Simulation summary

CuGaSnSe₄ in I-4 by r2SCAN+rVV10 → electron effective mass mn* (density of states) 0.14 m₀, effective density of states in the conduction band at room temperature 1.3e+18 cm^-3, CB1–CB2 separation 1.36 eV, hole mass 0.84 m₀, mh* (DOS) 2.8 m₀, effective density of states at the valence band edge at room temperature 1.2e+20 cm^-3
AuAsP₂O₈ in C2/m by DFT (r2SCAN) → electron effective mass mn* (density of states) 1.4 m₀, effective density of states in the conduction band at room temperature 4.3e+19 cm^-3, CB1–CB2 separation 2.66 eV, hole mass 8.4 m₀, mh* (DOS) 15 m₀, effective density of states at the valence band edge at room temperature 1.4e+21 cm^-3
Ca₃PdSb₂ in Pnma by r2SCAN+rVV10 → electron effective mass mn* (density of states) 0.91 m₀, effective density of states in the conduction band at room temperature 2.2e+19 cm^-3, CB1–CB2 separation 0.00 eV, hole mass 0.47 m₀, mh* (DOS) 1.9 m₀, effective density of states at the valence band edge at room temperature 6.3e+19 cm^-3
NaTlSnF6 in P312 by DFT (r2SCAN) → electron effective mass mn* (density of states) 0.72 m₀, effective density of states in the conduction band at room temperature 1.5e+19 cm^-3, CB1–CB2 separation 2.51 eV, hole mass 1.7 m₀, mh* (DOS) 2.6 m₀, effective density of states at the valence band edge at room temperature 1e+20 cm^-3
LiLuCl₄ in P2/c by r2SCAN+rVV10 → electron effective mass mn* (density of states) 2.6 m₀, effective density of states in the conduction band at room temperature 1e+20 cm^-3, CB1–CB2 separation 0.00 eV, hole mass 3.4 m₀, mh* (DOS) 4.6 m₀, effective density of states at the valence band edge at room temperature 2.5e+20 cm^-3
Tl₂NiAs₂O₆ in P-1 by r2SCAN+U+rVV10 → electron effective mass mn* (density of states) 19 m₀, effective density of states in the conduction band at room temperature 2.1e+21 cm^-3, energy difference from the first conduction band to the next with the same spin 0.54 eV, hole mass 2.5 m₀, mh* (DOS) 5.1 m₀, effective density of states at the valence band edge at room temperature 2.9e+20 cm^-3
BiCuO₃ in Pnma by DFT (r2SCAN) → electron effective mass mn* (density of states) 5.1 m₀, effective density of states in the conduction band at room temperature 2.9e+20 cm^-3, CB1–CB2 separation 0.00 eV, hole mass 3.1 m₀, mh* (DOS) 6.2 m₀, effective density of states at the valence band edge at room temperature 3.9e+20 cm^-3
π-ErBO₃ by DFT (r2SCAN) → electron effective mass mn* (density of states) 2.1 m₀, effective density of states in the conduction band at room temperature 7.7e+19 cm^-3, CB1–CB2 separation 0.16 eV, hole mass 3.4 m₀, mh* (DOS) 7.9 m₀, effective density of states at the valence band edge at room temperature 5.6e+20 cm^-3